First-principles data

compound; space group; case; method; remark; result
In0.0625Al0.9375As0.25Sb0.75/ZnS0.125Te0.875 on ZnS0.125Te0.875(110); -; -; HSE06 + SOC; this method failed a lab check: barrier for electrons; conduction band lineup (ZnS0.125Te0.875 measured from In0.0625Al0.9375As0.25Sb0.75) 0.140 eV
Ni-Cd compound NiCd; Fd-3m, no. 227; -; r2SCAN meta-GGA; -; "rigidity modulus 42 GPa; Young's modulus 112 GPa"
ordered HgSe0.25S0.75; Pmn21, no. 31; -; r2SCAN + SOC; The undoped crystal's own electrons and holes change the coefficient by 10 μV/K or more up to 10¹⁹ per cm³ at 300 K, up to 10²⁰ at 600 K and up to 10²⁰ at 900 K, and the second set's often at heavier doping and lower temperature too. Those values, of which some even have their sign reversed, hang on the overlap, and on giving electrons and holes the same relaxation time. r2SCAN can close a real gap; "Seebeck coefficient at zero doping and 300 K with 1/τ(E) ∝ DOS(E) -42 μV/K; Seebeck coefficient at zero doping and 600 K with 1/τ(E) ∝ DOS(E) -34 μV/K; Seebeck coefficient at zero doping and 900 K with 1/τ(E) ∝ DOS(E) -32 μV/K"
potassium gold oxide K3AuO; Pm-3m, no. 221; (1 0 0) facet, outermost layer half a layer of KAu, subsurface K2O, from the bulk band edges; r2SCAN+rVV10; -; VBM depth below vacuum 2.67 eV